First-principles data

Task: estimate the PBEsol+DMFT result for Zr2TiWN4 in C2/m.
Answer: γ 5.000 mJ/(mol K²)